Calculated properties

We ran GFN1-xTB (tight binding) on monoclinic ordered InP$_{0.375}$As$_{0.625}$ (Pm, No. 6) and found that its unit-cell volume (16 atoms) is 439.3 Å³ and its volume per atom is 27.45 Å³.
We ran r2SCAN+D4 on monoclinic CuGa$_{2}$F$_{7}$ (C2/c, No. 15) and found that its unit-cell volume (40 atoms) is 491.6 Å³ and its volume per atom is 12.29 Å³.
We ran N12-SX on bcc tantalum and found that its unit-cell volume (2 atoms) is 37.25 Å³ and its volume per atom is 18.62 Å³.
We ran SevenNet-l3i5+D3(BJ) (machine-learned potential) on monoclinic AuSb$_{3}$O$_{6}$ (P2/m, No. 10) and found that its unit-cell volume (10 atoms) is 151.1 Å³ and its volume per atom is 15.11 Å³.
We ran HSE06+D3 on tetragonal ordered Sr$_{0.5}$Ca$_{0.5}$S$_{2}$ (I422, No. 97) and found that its unit-cell volume is 256.6 Å³ and its number of atoms in the cell is 12.
When tetragonal IrPtNiAl$_{3}$ (P4mm, No. 99) is calculated with GGA-PBEsol, the unit-cell volume is 78.99 Å³ and the number of atoms in the cell is 6.
When orthorhombic ordered RhAs$_{0.8}$P$_{0.2}$ (Pnma, No. 62) is calculated with r2SCAN+rVV10, the unit-cell volume is 604.8 Å³, the number of atoms in the cell is 40 and the volume per atom is 15.12 Å³.
When trigonal Al$_{9}$Tl$_{3}$N$_{2}$ (P$\bar{3}$m1, No. 164) is calculated with SevenNet-l3i5 (machine-learned potential), the unit-cell volume is 265.1 Å³ and the number of formula units Z is 1.